With r2SCAN+rVV10, we obtain for a film of GaAs (110) on InP (110) a valence offset (film less substrate) of 0.32 eV.

With r2SCAN+rVV10 with HSE06 band edges, we obtain for a cadmium monovacancy in AgCuCdSnSe4 [I-4] (under the most favorable growth conditions for the defect) (remark: further charges may be stable) a formation energy with Fermi level at valence band top (charge +1) of 1.68 eV, a formation energy with Fermi level at valence band top (charge 0) of 1.48 eV, a formation energy with Fermi level at valence band top (charge -1) of 1.60 eV and a formation energy with Fermi level at valence band top (charge -2) of 1.82 eV.